DFT results

orthorhombic Na2CdBr4 (space group Cmmm), neutral Na antisite on the Cd site (Na(Cd)), 28 atoms/cell
functional: hybrid DFT (HSE06)
calculated occupied-unoccupied gap: 0.000 eV
cell spin magnetic moment: 1 μB
largest local magnetic moment (spin contribution): 0.152 μB

La2Pd3Al4Ge (space group P-4m2)
functional: DFT (r2SCAN)
magnitude of e²qQ/h at the Ge site: 52.6 MHz
maximum germanium nuclear quadrupole resonance (NQR) frequency: 8.76 MHz

monoclinic NiCo3Se8 (space group C2/m)
functional: r2SCAN+rVV10
single-crystal elastic constant C11: 56.3 GPa
single-crystal elastic constant C12: 38.5 GPa
single-crystal elastic constant C13: 38.5 GPa
single-crystal elastic constant C22: 141 GPa
single-crystal elastic constant C23: 79.7 GPa
single-crystal elastic constant C33: 141 GPa

triclinic Pb4Zr3TiO12 (space group P1)
functional: hybrid DFT (HSE06)
high-frequency relative permittivity: 5.40
refraction index: 2.32
birefringence: 0.065
reflectivity below the band gap: 0.159
αe: 39.9 Å³ per formula unit

tetragonal Ca2Ni3PdGe4 (space group P-4m2)
functional: DFT (r2SCAN)
ε″ (interband, 0.5 eV): 75
ε″ (interband, 0.75 eV): 55
ε″ (interband, 1 eV): 39
ε″ (interband, 1.25 eV): 26
ε″ (interband, 1.5 eV): 19
ε″ (interband, 2 eV): 10

Li2ThS3 (space group C2/m)
functional: DFT (r2SCAN)
energy above hull (E_hull): 38 meV/atom
atomization energy per atom: 4.87 eV per atom
crystallographic density Dx: 4.43 g/cc
energy of formation including the spin-orbit interaction: -1.875 eV per atom

SiTe2 (space group I-42d), +1.6% uniaxial strain along [001]
functional: DFT (PBEsol)
wavenumber of the lowest-lying optical phonon at the Brillouin zone centre (negative if imaginary): 40.25 cm-1
average κL at 300 K: 1.503 W m-1 K-1
lattice contribution to the thermal conductivity normal to the c axis at 300 K: 1.289 W m-1 K-1
c-axis κ_lat at 300 K: 1.930 W m-1 K-1
lattice thermal conductivity (κxx + κyy + κzz)/3 at 300 K with one isotope per element: 1.536 W m-1 K-1

tetragonal CrSnSbO6 (space group P42nm)
functional: r2SCAN+U
average spin moment ms per Cr site including the moments it induces: 3 μB